DFT results

Calculations on titanium aluminum carbide 312 MAX phase with r²SCAN yield a twice the first moment of the Eliashberg function α²F(ω) in r2SCAN of 425 meV² and a r2SCAN logarithmically averaged phonon energy ħω_log of 37.2 meV.